SnPb5SeTe3S2 (Pm) | PET-OMat-S (machine-learned potential) | cell volume: 395.7 Å³ | number of formula units Z: 1
Fe2CoNi (Pmmm) | DFT (LDA) (remark: doubtful) | cell volume (4 atoms): 40.30 Å³
Sr2ZrSnO6 (I4/m) | rigid-ion Morse (force field) | cell volume (20 atoms): 275.0 Å³
Ag2CuCoO4 (P2/m) | r²SCAN+U | cell volume (8 atoms): 90.24 Å³
TiBe (Pm-3m) | DFT-PBEsol | cell volume (Z = 1): 24.54 Å³
Nb4RuAlC2 (P-6m2) | DFT (LDA) | cell volume (Z = 1): 110.9 Å³ | volume per atom: 13.86 Å³
KAgGeF6 (F-43m) | PBE+D3(BJ) | cell volume (36 atoms): 624.8 Å³
Ba3CaSn2O8 (P-3m1) | DFT-r2SCAN | cell volume: 248.8 Å³ | number of atoms in the cell: 14
Ba2LaCu2CoO7 (Pmmm) | DFT-r2SCAN | cell volume: 180.7 Å³ | number of formula units Z: 1
AuCu3-type MgPd3 | DFT-PBEsol | cell volume (Z = 1): 59.59 Å³ | volume per atom: 14.90 Å³
cubic antiperovskite Ca3BiN | DFT-r2SCAN | cell volume: 116.6 Å³ | number of formula units Z: 1
Ge5Sb2Te5 (P3m1) | DFT-r2SCAN | cell volume: 346.4 Å³ | number of formula units Z: 1 | volume per atom: 28.87 Å³
Y4O (C2/c) | DFT-PBEsol | cell volume: 545.4 Å³ | number of formula units Z: 4
Ge2InSbS5 (R3m) | rev-vdW-DF2 | cell volume (hexagonal axes): 607.0 Å³ | number of atoms in the cell: 27 | volume per atom: 22.48 Å³
KLi2AuO2 (Ama2) | DFT-PBE | cell volume (24 atoms): 383.3 Å³
Th(SeO3)F2 (P-1) | r²SCAN+rVV10 | cell volume (14 atoms): 201.0 Å³
Fe3VS4 (P6_3mc) | r²SCAN+rVV10 | cell volume: 236.0 Å³ | number of formula units Z: 2 | volume per atom: 14.75 Å³
Pt3B (P6322) | DFT-r2SCAN | cell volume: 109.2 Å³ | number of atoms in the cell: 8
Cu2O (Imma) | DFT-r2SCAN | cell volume: 156.0 Å³ | number of atoms in the cell: 12
pyrochlore La2Zr2O7 | HSEsol | cell volume: 1228 Å³ | number of formula units Z: 8
Mn2Ag4GaPb (R-3m) | DFT-PBE | cell volume (hexagonal axes, Z = 3): 442.9 Å³
Zr2SSe3 (P3m1) | GFN1-xTB (tight binding) (remark: doubtful: it relaxed to a cell whose proportions differ from the given one's by over 8%) | cell volume: 142.3 Å³ | number of formula units Z: 1 | volume per atom: 23.71 Å³
Sc4CoCu3 (P4/mmm) | DFT-r2SCAN | cell volume (8 atoms): 133.1 Å³
Li2Ga (Cmcm) | DFT-PBEsol | cell volume (Z = 4): 179.5 Å³
Co3Be4P (R-3m) | DFT-r2SCAN | cell volume (hexagonal axes, 24 atoms): 209.5 Å³ | volume per atom: 8.730 Å³
LiGa (Fd-3m) | PET-OMAD-S (machine-learned potential) | cell volume: 233.1 Å³ | number of formula units Z: 8 | volume per atom: 14.57 Å³
Hf3Ta2C3N2 (I4/mmm) | N12 | cell volume (20 atoms): 222.8 Å³ | volume per atom: 11.14 Å³
CePdIn4 (Cmcm) | DFT-r2SCAN | cell volume (Z = 4): 571.0 Å³
Y2Hf2O7 (C2/m) | r²SCAN+D3(BJ)-ATM | cell volume (22 atoms): 353.1 Å³
cubic K3Sb (Fm-3m) | r²SCAN+rVV10 | cell volume (Z = 4): 589.0 Å³
BaTa3S7 (P-6) | DFT-PBEsol | cell volume: 236.3 Å³ | number of formula units Z: 1
InSbTe2S (Cm) | DFT (LDA) | cell volume: 563.1 Å³ | number of atoms in the cell: 20